Calculated properties

Formula; Symmetry; Method; Result
CaZnAsBr; R-3m; r²SCAN+rVV10; "nearest-neighbour bond length d(Zn–As) 2.52 Å; nearest-neighbour bond length d(Ca–Br) 2.87 Å"
F6K2Zr; C2/c, monoclinic; r²SCAN; "nearest-neighbour bond length d(Zr–F) 2.05 Å; nearest-neighbour bond length d(K–F) 2.68 Å"
CaH12O12P6Sn; R-3, rhombohedral; r²SCAN+rVV10; "nearest-neighbour bond length d(H–P) 1.40 Å; nearest-neighbour bond length d(P–O) 1.49 Å; nearest-neighbour bond length d(Sn–O) 2.05 Å; nearest-neighbour bond length d(Ca–O) 2.33 Å"
Mg2Rh3Sb; P-3m1, trigonal; r²SCAN; "nearest-neighbour bond length d(Mg–Rh) 2.67 Å; nearest-neighbour bond length d(Rh–Sb) 2.69 Å"
As4Co6Hf; P-6m2, hexagonal; r²SCAN; "nearest-neighbour bond length d(Co–As) 2.26 Å; nearest-neighbour bond length d(Hf–As) 2.83 Å"
AmBr4La; C2/c, monoclinic; r²SCAN+rVV10; "nearest-neighbour bond length d(Am–Br) 3.09 Å; nearest-neighbour bond length d(La–Br) 3.09 Å"
Ca2Ir3NiSi4; P-4m2, tetragonal; r²SCAN; "nearest-neighbour bond length d(Ir–Si) 2.38 Å; nearest-neighbour bond length d(Ni–Si) 2.38 Å; nearest-neighbour bond length d(Ca–Ir) 3.11 Å"
Cu3GaY4; R-3m, rhombohedral; r²SCAN; "nearest-neighbour bond length d(Y–Cu) 2.97 Å; nearest-neighbour bond length d(Y–Ga) 3.04 Å"
C15H6BrNO3; P-1, triclinic; r²SCAN+rVV10; "nearest-neighbour bond length d(H–O) 1.00 Å; nearest-neighbour bond length d(C–H) 1.08 Å; nearest-neighbour bond length d(C–N) 1.16 Å; nearest-neighbour bond length d(C–O) 1.22 Å; NN C–C separation 1.37 Å; nearest-neighbour bond length d(C–Br) 1.88 Å"
NaBrO2·3H2O; P-1, triclinic; r²SCAN+rVV10; "nearest-neighbour bond length d(H–O) 0.97 Å; nearest-neighbour bond length d(Br–O) 1.72 Å; nearest-neighbour bond length d(Na–O) 2.32 Å"
O24Ti7Zr5; Pc, monoclinic; r²SCAN; "nearest-neighbour bond length d(Ti–O) 1.83 Å; nearest-neighbour bond length d(Zr–O) 1.99 Å"
AsGeNi6; P4/mmm, tetragonal; r²SCAN; "nearest-neighbour bond length d(Ni–As) 2.50 Å; nearest-neighbour bond length d(Ni–Ge) 2.50 Å; NN Ni–Ni separation 2.50 Å"